formula, space group, system, theory, remark, E_vac − E_VBM [eV]
Sm3MnAlS7, P63, "(10-10) surface, ending in half a plane of Mn over 2 S, from the bulk band edges", DFT (r2SCAN), 4f levels left out, 4.96
orthorhombic perovskite strontium zirconium trioxide(1 0 0), Pnma, "2 O termination above SrO, from the bulk band edges", hybrid DFT (HSE06), -, 7.22
BiBaK, -, "(11-20) slab, about 12 Å thick, with Rb for the outermost K", hybrid DFT (HSE06), -, 2.40
Cr4CoNiS8(1 1 0), F-43m, "half a layer of S termination above half a layer of Cr, half a layer of S and NiCoCr2S4, from the bulk band edges", DFT (r2SCAN), -, 5.69
Mo2Se3S(0001), P-6m2, "Se termination above Mo, Se, Se, Mo, Se and Se, from the bulk band edges", r2SCAN+rVV10, -, 5.25
SnRh2MgO6(0001), R3, "Sn termination above 3 O, from the bulk band edges", hybrid DFT (HSE06), -, 4.99
YLuO3(1 1 0), C2, "O termination above YO and Y2O, from the bulk band edges", hybrid DFT (HSE06), -, 5.81
GeSi4(1 0 1), I4_1/amd, "11.5 Å film, hydrogen-capped", DFT (PBEsol), -, 4.56